Computed values

Ag5Os2Cl12 (space group P-1) by r2SCAN+rVV10 → intraband plasma frequency 0.96 eV, rms band velocity at the Fermi level 1.62 ×10⁵ m/s, bulk resistivity × electron mean free path 89.4 ×10⁻¹⁶ Ω m², minimum plasma frequency 0.48 eV, ωp,max 1.46 eV, ρλ along the most favorable axis 40.6 ×10⁻¹⁶ Ω m²
YFe4As12 (space group Im-3) by r²SCAN → intraband plasma frequency 1.31 eV, rms band velocity at the Fermi level 1.98 ×10⁵ m/s, bulk resistivity × electron mean free path 64.2 ×10⁻¹⁶ Ω m², spin polarization of the current -63 %
Sc4NSe2S (space group P2/m) by r²SCAN → intraband plasma frequency 2.93 eV, rms band velocity at the Fermi level 3.81 ×10⁵ m/s, bulk resistivity × electron mean free path 23.4 ×10⁻¹⁶ Ω m², minimum plasma frequency 1.87 eV, ωp,max 3.34 eV, ρλ along the most favorable axis 18.0 ×10⁻¹⁶ Ω m²
Pr5B2C5 (space group P4/ncc) by r²SCAN → intraband plasma frequency 2.03 eV, rms band velocity at the Fermi level 2.90 ×10⁵ m/s, bulk resistivity × electron mean free path 36.6 ×10⁻¹⁶ Ω m², minimum plasma frequency 1.66 eV, ωp,max 2.19 eV, ρλ along the most favorable axis 31.6 ×10⁻¹⁶ Ω m²
Ir2Te3 (space group R-3c) by r²SCAN → intraband plasma frequency 0.54 eV, rms band velocity at the Fermi level 2.43 ×10⁵ m/s, bulk resistivity × electron mean free path 462 ×10⁻¹⁶ Ω m², minimum plasma frequency 0.53 eV, ωp,max 0.55 eV, ρλ along the most favorable axis 449 ×10⁻¹⁶ Ω m²
MgNiRh4In2 (space group P4/mmm) by r²SCAN → intraband plasma frequency 3.98 eV, rms band velocity at the Fermi level 5.67 ×10⁵ m/s, bulk resistivity × electron mean free path 22.2 ×10⁻¹⁶ Ω m², minimum plasma frequency 3.77 eV, ωp,max 4.09 eV, ρλ along the most favorable axis 20.6 ×10⁻¹⁶ Ω m²
TiVN (space group P2_1/c) by r²SCAN → intraband plasma frequency 2.43 eV, rms band velocity at the Fermi level 2.35 ×10⁵ m/s, bulk resistivity × electron mean free path 21.1 ×10⁻¹⁶ Ω m², minimum plasma frequency 2.20 eV, ωp,max 2.64 eV, ρλ along the most favorable axis 18.5 ×10⁻¹⁶ Ω m²
BaCa2YPt (space group P4/mmm) by r²SCAN → intraband plasma frequency 2.40 eV, rms band velocity at the Fermi level 3.42 ×10⁵ m/s, bulk resistivity × electron mean free path 30.5 ×10⁻¹⁶ Ω m², minimum plasma frequency 2.27 eV, ωp,max 2.64 eV, ρλ along the most favorable axis 25.8 ×10⁻¹⁶ Ω m²
Sr2Sb (space group I4/mmm) by r2SCAN+rVV10 → intraband plasma frequency 1.12 eV, rms band velocity at the Fermi level 2.61 ×10⁵ m/s, bulk resistivity × electron mean free path 109 ×10⁻¹⁶ Ω m², minimum plasma frequency 0.46 eV, ωp,max 1.33 eV, ρλ along the most favorable axis 78.9 ×10⁻¹⁶ Ω m²
MgNi5Ga4 (space group P4/mmm) by r²SCAN → intraband plasma frequency 6.26 eV, rms band velocity at the Fermi level 6.25 ×10⁵ m/s, bulk resistivity × electron mean free path 8.16 ×10⁻¹⁶ Ω m², minimum plasma frequency 5.14 eV, ωp,max 6.74 eV, ρλ along the most favorable axis 7.14 ×10⁻¹⁶ Ω m²
NbNi3Au2 (space group Cmmm) by r²SCAN → intraband plasma frequency 3.28 eV, rms band velocity at the Fermi level 3.09 ×10⁵ m/s, bulk resistivity × electron mean free path 17.8 ×10⁻¹⁶ Ω m², minimum plasma frequency 2.63 eV, ωp,max 3.69 eV, ρλ along the most favorable axis 10.3 ×10⁻¹⁶ Ω m²
Ba4CaMg (space group P4/mmm) by r²SCAN → intraband plasma frequency 1.69 eV, rms band velocity at the Fermi level 2.53 ×10⁵ m/s, bulk resistivity × electron mean free path 45.8 ×10⁻¹⁶ Ω m², minimum plasma frequency 1.07 eV, ωp,max 1.92 eV, ρλ along the most favorable axis 36.2 ×10⁻¹⁶ Ω m²
Y7Ni3 (space group P6_3mc) by r²SCAN → intraband plasma frequency 1.23 eV, rms band velocity at the Fermi level 1.09 ×10⁵ m/s, bulk resistivity × electron mean free path 39.4 ×10⁻¹⁶ Ω m², minimum plasma frequency 1.22 eV, ωp,max 1.23 eV, ρλ along the most favorable axis 38.2 ×10⁻¹⁶ Ω m²
Cs2AgU3S8 (space group Cm) by r2SCAN+rVV10 → intraband plasma frequency 0.38 eV, rms band velocity at the Fermi level 1.49 ×10⁵ m/s, bulk resistivity × electron mean free path 558 ×10⁻¹⁶ Ω m², minimum plasma frequency 0.01 eV, ωp,max 0.63 eV, ρλ along the most favorable axis 208 ×10⁻¹⁶ Ω m²
DyCu4Au (space group F-43m) by r²SCAN → intraband plasma frequency 3.43 eV, rms band velocity at the Fermi level 3.56 ×10⁵ m/s, bulk resistivity × electron mean free path 18.0 ×10⁻¹⁶ Ω m²
HfCoNiZn (space group F-43m) by r²SCAN → intraband plasma frequency 3.83 eV, rms band velocity at the Fermi level 4.53 ×10⁵ m/s, bulk resistivity × electron mean free path 15.9 ×10⁻¹⁶ Ω m²